- Yb2O2(CN2) (P-3m1), at 600 K: DFT-r2SCAN lattice thermal conductivity 3.7 W/(m K), isotopically pure lattice thermal conductivity 3.7 W/(m K), lattice thermal conductivity in 100 nm grains 3.2 W/(m K), lattice thermal diffusivity 1.3 mm²/s, isochoric heat capacity 2.76 MJ/(m³ K), heat capacity weighted anharmonic linewidth percent of frequency 5.8